First-principles data

We ran PBEsol with spin–orbit coupling on Pt7Cu [Fm-3m] and found that its RMS Fermi speed is 0.42 ×10⁶ m/s, its logarithmic average phonon frequency ω_log is 13 meV, its ħω̄_2 is 14 meV, its EPC constant λ × second moment of the phonon energy ⟨ω²⟩ is 79 meV², its phonon energy ħω where cumulative λ(ω) reaches λ/2 is 13 meV and its ħω_max is 26 meV.